Calculated properties

| Crystal | Symmetry | Case | Functional | Result |
|---|---|---|---|---|
| Sc3Ni6Ge2 | Im-3m | - | r2SCAN meta-GGA | number of electrons outside the atoms per formula unit 0.20 |
| Fe5Co2 | R-3m | - | r2SCAN+SOC | μ₀M_spin 2.50 T |
| Hf3CdHg2Ga6 | C2/m | - | OFR2 | D(E) averaged from about 0.4 eV below to about 0.4 eV above EF 0.330 states/eV per atom |
| MgTi2CN2 | P-3m1 | - | r2SCAN meta-GGA | mean atomic volume 9.9 Å^3/atom |
| Hf2Ti2PdCu | Cmm2 | superlattice with a 2 + 2 repeat | MACE-MPA-0 (machine-learned potential) | bulk modulus K 122 GPa |
| CdZn3Se4 | P-4m2 | at 300 K | r2SCAN+rVV10 | frequency below which phonons contribute 50% of κL 35 cm-1; frequency below which phonons contribute 90% of κL 95 cm-1 |
| NaClO2·3H2O | P-1 | - | r2SCAN+rVV10 | mean Bader charge on sodium atoms 0.89 e; mean Bader charge on hydrogen atoms 0.62 e; mean Bader charge on chlorine atoms 0.98 e; mean Bader charge on oxygen atoms -1.12 e |
| Sc3SbTe2 | Cmcm | spin-orbit: if heavy | the Boltzmann equation for a metal (on r2SCAN's electron-phonon coupling, with PBEsol's spin-orbit correction) | phonon-limited electrical resistivity at room temperature (r2SCAN, including any spin-orbit correction) 25.55 μΩ-cm; ρph(300 K) along the most conductive axis 18.08 μΩ-cm; maximum-to-minimum directional resistivity ratio 1.79; electron mean free path λ at room temperature (r2SCAN, with any SOC correction) 8.8 nm; electron Drude lifetime τD at room temperature from r2SCAN, with spin–orbit correction if any 19.0 fs; ρ(300 K) for 8 nm × 8 nm wire (r2SCAN, SOC-corrected where applicable) 33.4 μΩ-cm |